Computed values

We ran HSE06+D3(BJ) on ThSe2Cl2 (C2/m) ((001) plane strained biaxially by +1.5%) and found that its calculated band gap is 1.77 eV.
We ran DFT (r2SCAN) on Sr3Ni4Ga4 (I-43m) and found that its states at the Fermi level per eV per atom of its element (Sr 4d) is 0.33, its states at the Fermi level per eV per atom of its element (Ni 3d) is 0.45, its states at the Fermi level per eV per atom of its element (Ga 4s) is 0.057 and its states at the Fermi level per eV per atom of its element (Ga 4p) is 0.46.
We ran r2SCAN+U on PbCrO(BO3) (Pnma) (at a temperature of 300 K) and found that its lattice thermal conductivity is 7.0 W/(m K), its isotopically pure lattice thermal conductivity is 7.1 W/(m K), its lattice thermal conductivity in 100 nm grains is 3.9 W/(m K), its lattice thermal diffusivity is 3.1 mm²/s, its isochoric heat capacity is 2.28 MJ/(m³ K) and its heat capacity weighted anharmonic linewidth percent of frequency is 1.2.
When Rh3IrPt2 (P4/mmm) is calculated with DFT (r2SCAN), the net moment is 0.00 μB per atom.